Within r2SCAN, La2Pd3Al4Ge [P-4m2, No. 115] is found to have a density of 6.50 g/cm³. A two-dimensional structure of SnPtS2Se2 [C2/m, No. 12] (2L) was studied in LDA, where its energy of cleavage equals 0.28 J/m^2. Se on the Mg site (SeMg) in MgAl2Se4 [R-3m, No. 166] was studied in the study of a defect in DD-RSH-CAM (with r2SCAN+rVV10's lattice and size correction), where its donor ionisation energy EC − ED calculated with DD-RSH-CAM equals 1.69 eV and its deepest defect level from the nearest band edge (DD-RSH-CAM) equals 1.05 eV. Within the RPA on the spins' coupling (on r2SCAN+U's orbitals), Mg6Mo2O9 [P-31m, No. 162] is found to have an E_AFM − EFM (RPA) of -475 meV per magnetic atom. Within r2SCAN, CaMg30NbO32 [P4/mmm, No. 123] is found to have a 4d orbital population per Nb atom (occupied states) of 3.9, a band center ε_4d − E_VBM of occupied Nb states of -2.38 eV, a 2p orbital population per O atom (occupied states) of 5.5 and a band center ε_2p − E_VBM of occupied O states of -6.11 eV. Within r2SCAN, Ca2Al3 [Fdd2, No. 43] is found to have a volume-normalized absorption cross section of a small nanosphere in water (400–700 nm) of 19 μm²/μm³ and a volume-normalized absorption cross section of a small nanosphere in water (700–1350 nm) of 4.1 μm²/μm³. Within r2SCAN+U, Sr2GdMoO6 [P2_1/c, No. 14] is found to have a Vzz at the Sr nucleus of -3.48 ×10²¹ V/m², an asymmetry parameter η of the Sr EFG tensor of 0.53, a Sr quadrupolar coupling magnitude of 25.7 MHz, a position of the highest-frequency peak in the strontium NQR spectrum of 4.18 MHz, a Vzz at the Gd nucleus of 7.69 ×10²¹ V/m² and an asymmetry parameter η of the Gd EFG tensor of 0.51. Within r2SCAN, GdPtSn [P-62m, No. 189] is found to have an average Bader volume per Gd atom of 17.3 Å3, an average Bader volume per Pt atom of 26.4 Å3 and an average Bader volume per Sn atom of 22.4 Å3. Within r2SCAN, LiSrRuF6 [P312, No. 149] is found to have a Vzz at the F nucleus of 10.9 ×10²¹ V/m² and an asymmetry parameter η of the F EFG tensor of 0.29. Ti3C2N [I4/mmm, No. 139] was studied in PET-OMAD-S (machine-learned potential), where its bulk modulus B0 equals 261 GPa. Within HSE06, the La–Sn complex (LaHf–SnHf) in monoclinic hafnia (remark: the host may rearrange around La_Hf–Sn_Hf(+1)) is found to have a magnetic moment (q = +1) of 2 μB. Within r2SCAN+rVV10, Tl4GeSiSe6 [P1, No. 1] is found to have a Vzz at the Ge nucleus of -6.13 ×10²¹ V/m², an asymmetry parameter η of the Ge EFG tensor of 0.77, a Ge quadrupolar coupling magnitude of 29.1 MHz, a position of the highest-frequency peak in the germanium NQR spectrum of 4.60 MHz, a Vzz at the Si nucleus of -2.11 ×10²¹ V/m² and an asymmetry parameter η of the Si EFG tensor of 0.90. FeNi2Pt (212) [P4/mmm, No. 123] was studied in r2SCAN, where its specific surface energy equals 2.28 J/m^2. the Pb(111)/ML WS2 junction was studied in r2SCAN+rVV10 with HSE06 band edges (remark: this method failed a lab check: a barrier's change between two contacts, against spectra), where its Schottky barrier Φn equals 0.415 eV and its Schottky barrier Φp equals 1.651 eV. Ti2VIr2CuAl2 [P-4m2, No. 115] was studied in r2SCAN, where its average QTAIM charge of Ti equals 1.41 e, its average QTAIM charge of V equals 0.57 e, its average QTAIM charge of Ir equals -3.19 e, its average QTAIM charge of Cu equals -0.51 e and its average QTAIM charge of Al equals 1.75 e. Within r2SCAN+rVV10, the CaZrO3(001)/Ge(110) interface, lattice match 2 is found to have a W_sep of 1.33 J/m^2, a shortest distance across the interface of 1.91 angstrom and a dipole-induced potential shift at the interface of -1.70 eV. YMnNiSi2 [I-4m2, No. 119] was studied in r2SCAN, where its magnetization equals 0.58 T and its P(EF) equals -14 %. AgCd2GaS4 [Pmn21] was studied in r2SCAN, where its pressure coefficient dω/dp of the highest optical phonon equals 7.7 cm-1/GPa, its mode gamma of the highest-energy phonon equals 1.39, its minimum mode Grüneisen parameter for frequencies at or above 50 cm-1 equals -0.8 and its K equals 63 GPa. Within r2SCAN+rVV10, the FeNi3(111)/RuGa2(010) interface is found to have a shortest distance across the interface of 2.33 angstrom and a dipole-induced potential shift at the interface of 0.28 eV. Y4RhSn8 [Pmm2, No. 25] was studied in r2SCAN, where its 5p orbital population per Sn atom (occupied states) equals 2.7 and its mean energy of the filled tin 5p states measured from the Fermi level equals -2.71 eV. Mg2Zn3SeS4 [I-4m2, No. 119] was studied in r2SCAN with HSE06 band edges, where its p-type doping limit above the VBM equals 0.08 eV and its n-type pinning energy below the conduction band minimum equals 0.08 eV. Sr5V3O12F [P63/m] was studied in r2SCAN, where its mean force-constant self-term for Sr equals 109 N/m, its mean force-constant self-term for V equals 841 N/m, its mean force-constant self-term for O equals 233 N/m and its mean force-constant self-term for F equals 61 N/m. Within r2SCAN, Ta4CN3 [P-6m2, No. 187] is found to have a majority-minus-minority spin polarisation of the current of 0.00 %, a minimum plasma frequency over all directions of 2.84 eV, a free-carrier plasma frequency along the direction where it is highest of 4.35 eV, a ρλ figure of merit of 13.6 10⁻¹⁶ Ω m², a ρλ along the best axis of 10.9 10⁻¹⁶ Ω m² and a product of bulk resistivity and mean free path along the least favourable axis of 26.8 10⁻¹⁶ Ω m². Within PBEsol, ZnIn2HfO6 [R3, No. 146] (lattice fixed to that of ZnIn2GeO6) is found to have a static relative permittivity of 14.1. Within PBEsol with spin–orbit coupling, HfAl4C4 [P-3m1, No. 164] is found to have a resistivity temperature coefficient α at 300 K of 0.49 % per K, a ρ(77 K) of 4.9 μΩ·cm, a ρ_wire (8 nm, 300 K, best of three axes) of 66 μΩ·cm, a current-weighted electron mean free path at 300 K of 9.0 nm, a Drude momentum relaxation time at 300 K of 20 fs and an electronic contribution to the thermal conductivity at 300 K (Wiedemann–Franz law) of 13 W/m-K. Within SOGGA, O substituting for N (site 1 of 3) in Zr7C2N5 [P-1] (1 in 10) (remark: doubtful: it includes the strain energy of another functional's geometry) is found to have a ΔE_sub of -1.57 eV. Within r2SCAN, Zn3As2O6 [P21/c] (at 300 K) is found to have a phonon frequency at 50% of cumulative κ_lat (grain size 100 nm) of 39 1/cm and a phonon frequency at 90% of cumulative κ_lat (grain size 100 nm) of 121 1/cm. Within derived from DFT (r2SCAN), InSiS3 [P-31m, No. 162] is found to have a starting DFT (r2SCAN) gap for G0W0 of 2.08 eV. Within r2SCAN+U+rVV10, CsRbFe2Br8 [P-1, No. 2] is found to have a convex hull distance ΔE_hull of 33 meV/atom and a density of 3.55 g/cm³. Within r2SCAN, Ti4Ni3Cu [P2, No. 3] is found to have a Drude plasma frequency of 2.44 eV, an RMS Fermi velocity of 1.92 ×10⁵ m/s, a ρ0 × λ of 17.7 ×10⁻¹⁶ Ω m², a lowest Drude plasma frequency of 2.14 eV, a highest plasma frequency ωp in any direction of 2.74 eV and a resistivity scaling figure of merit ρλ for the best axis of 14.3 ×10⁻¹⁶ Ω m². Within r2SCAN+D4, Al2S2BrI [Pmm2, No. 25] is found to have a softest optical mode frequency at q = 0 (negative if unstable) of 67.22 1/cm, a ⟨ε∞⟩ of 4.641 and a directionally averaged long-wavelength refractive index of 2.154. Within MACE-MPA-0 (machine-learned potential), Ta2VCo2Cu [C2/m, No. 12] (remark: without LO-TO splitting) is found to have a maximum zone-center phonon frequency (no LO-TO splitting) of 311 1/cm.